DFT results

1. stannite Cu2CdSnSe4 in I-42m: r²SCAN volume of the conventional unit cell (16 atoms) 392.8 Å³
2. AgHg2BSe4 in I-4: r²SCAN unit cell volume 385.9 Å³, number of formula units Z 2
3. yttrium cobalt boride YCo3B2 in P6/mmm: r²SCAN volume of the unit cell (Z = 1) 64.50 Å³
4. intermetallic PtAg3 in Pm-3m: r²SCAN cell volume V (4 atoms) 66.51 Å³
5. SnSi6C3 in R3m: r²SCAN+rVV10 cell volume V (hexagonal axes, Z = 3) 437.9 Å³, volume per atom 14.60 Å³
6. ordered Hf1.75Ti1.25N4 in Pm: PET-OMAD-S+D3(BJ) (machine-learned potential) conventional cell volume (28 atoms) 300.5 Å³
7. barium copper iron oxide BaCuFeO3 in Cmce: r²SCAN+U volume of the conventional unit cell (Z = 16) 1605 Å³
8. magnesium mercury tin phosphide MgHgSn2P4 in I-4: r²SCAN+rVV10 unit-cell volume 399.0 Å³, number of formula units Z 2, volume per atom 24.94 Å³
9. β-cobalt: revPBE volume of the conventional unit cell 44.68 Å³, number of atoms in the cell 4
10. Bi3SeS3 in P2_1/m: r²SCAN+rVV10 cell volume V 394.1 Å³, number of atoms in the cell 14
11. LaPuO2I2 in P4mm: r²SCAN+rVV10 cell volume V (6 atoms) 153.3 Å³, volume per atom 25.55 Å³
12. titanium sulfide Ti3S4 in C2/m: r²SCAN cell volume 240.8 Å³, number of formula units Z 2
13. bcc iron in Im-3m: GGA-PBEsol unit-cell volume 21.66 Å³, number of atoms in the cell 2
14. gallium selenide (GaSe) in Pnnm: HSE unit-cell volume (Z = 4) 212.7 Å³
15. ordered Nb2In0.5Ga0.5C in P-6m2: r²SCAN cell volume 121.0 Å³, number of atoms in the cell 8
16. barium indium phosphide BaInP in I4_1md: optB86b-vdW volume of the conventional unit cell (Z = 4) 359.4 Å³
17. intermetallic KHgBi in P-6m2: LDA unit cell volume (Z = 1) 105.1 Å³
18. Be2SbI in I-42d: HSE06+D3 unit cell volume (Z = 4) 358.1 Å³, volume per atom 22.38 Å³
19. potassium fluoride (KF) in Fm-3m: LDA conventional cell volume (Z = 4) 137.6 Å³, volume per atom 17.20 Å³
20. cesium thallium barium chloride CsTlBaCl4 in I4/mmm: r²SCAN cell volume V (28 atoms) 905.2 Å³
21. YNiCuZn in R3m: HISS volume of the conventional unit cell (hexagonal axes, 12 atoms) 204.8 Å³
22. intermetallic Co6Zn3Sn2Pb in Immm: r²SCAN cell volume 324.0 Å³, number of atoms in the cell 24
23. intermetallic Hf5Ga4 in P6_3/mcm: r²SCAN unit cell volume (Z = 2) 336.6 Å³
24. Zr3TaMo2B2CN3 in Amm2: r²SCAN volume of the conventional unit cell 272.2 Å³, number of formula units Z 2
25. intermetallic NbMo in Cmmm: PW91 volume of the conventional unit cell (Z = 2) 67.80 Å³
26. ordered Sn0.5Si0.5S2 in I-4: GGA-PBEsol volume of the unit cell 295.6 Å³, number of atoms in the cell 12, volume per atom 24.64 Å³
27. Zr3PdPtNiAl3 in P-6: MACE-MPA-0 (machine-learned potential) unit cell volume (9 atoms) 155.6 Å³
28. nickel vanadium fluoride NiVF6 in R-3: CHGNet 0.3.0 (machine-learned potential) (remark: not the ground state) volume of the conventional unit cell (hexagonal axes) 306.9 Å³, number of formula units Z 3
29. Pt2Mo-type VNi2: MACE-MPA-0 (machine-learned potential) volume of the unit cell (6 atoms) 69.40 Å³
30. lithium strontium telluride LiSrTe2 in P4/nmm: GGA-PBE unit-cell volume 238.0 Å³, number of atoms in the cell 8
31. intermetallic Ir3AgCu2Al2 in Pmmm: LDA volume of the conventional unit cell 104.7 Å³, number of formula units Z 1
32. yttrium indium selenide YInSe3 in P2_1/m: r²SCAN conventional cell volume (Z = 2) 309.9 Å³